ZrVRu<sub>2</sub> [P4/mmm] | GGA-PBEsol | unit-cell volume (Z = 1) 60.11 Å³
Mo<sub>2</sub>W<sub>2</sub>Cr<sub>9</sub> [R3m] | r2SCAN+rVV10 | conventional cell volume (hexagonal axes, Z = 3) 497.9 Å³ | volume per atom 12.77 Å³
NbCo [Pmma] | HSE | cell volume V (4 atoms) 54.94 Å³
MnHfBr6 [R3] | r2SCAN+rVV10 | unit cell volume (hexagonal axes, 24 atoms) 709.9 Å³
TiSiC2 [P-4m2] | DFT-LDA | unit cell volume (4 atoms) 45.60 Å³ | volume per atom 11.40 Å³
Zr<sub>2</sub>TaVGe<sub>2</sub> [Immm] | optB88-vdW | cell volume V 215.8 Å³ | number of formula units Z 2
α-molybdenum diboride [P6/mmm] | r²SCAN | volume of the conventional unit cell (3 atoms) 26.24 Å³ | volume per atom 8.745 Å³
GaSnNO<sub>4</sub> [Pc] | r2SCAN+rVV10 | unit cell volume 847.7 Å³ | number of formula units Z 10
In<sub>3</sub>GaAs<sub>2</sub>P<sub>2</sub> [Pmm2] | GGA-PBEsol | volume of the conventional unit cell (8 atoms) 202.8 Å³
Ti4GaN2 [P63/mmc] | r²SCAN | unit-cell volume (Z = 2) 177.8 Å³
Nb<sub>3</sub>Mo<sub>3</sub>Pt<sub>2</sub> [R32] | GGA-PBEsol | unit-cell volume (hexagonal axes) 384.9 Å³ | number of atoms in the cell 24
SrAc<sub>2</sub>S<sub>2</sub>H<sub>4</sub> [I4/mmm] | r2SCAN+SOC | cell volume (18 atoms) 344.5 Å³
Sc2Mn2PbSi [Imma] | HSE | cell volume (Z = 4) 481.3 Å³ | volume per atom 20.06 Å³
Co<sub>2</sub>Al<sub>2</sub>Ge [P-3m1] | r²SCAN | conventional cell volume (5 atoms) 65.99 Å³ | volume per atom 13.20 Å³
YTaN [Pmmn] | r²SCAN | cell volume 1244 Å³ | number of atoms in the cell 78
beryllonite (NaBePO4) [P21/c] | r2SCANh | unit cell volume (Z = 12) 889.6 Å³
spinel Lu<sub>2</sub>MnSe<sub>4</sub> | r2SCAN+rVV10 | volume of the conventional unit cell 1462 Å³ | number of formula units Z 8 | volume per atom 26.11 Å³
ThCo [R-3m] | r²SCAN | volume of the conventional unit cell (hexagonal axes, Z = 6) 277.1 Å³
La4Fe3O10 [I4/mmm] | PBE+U | unit cell volume (34 atoms) 446.1 Å³
Hf<sub>2</sub>Ti<sub>4</sub>PtSb [Pm] | SG4 | unit-cell volume 140.0 Å³ | number of atoms in the cell 8 | volume per atom 17.50 Å³
MgCdSSe [P3m1] | GGA-PBEsol | conventional cell volume 203.0 Å³ | number of formula units Z 2 | volume per atom 25.38 Å³
Cu2HgSnS4 [Fmm2] | GGA-PBEsol | cell volume V (Z = 4) 668.2 Å³
RbCaIrH<sub>6</sub> [F-43m] | DFT-LDA | volume of the unit cell (Z = 4) 432.7 Å³
Al3GaP4 [P-43m] | PBE+D3 | conventional cell volume 166.5 Å³ | number of atoms in the cell 8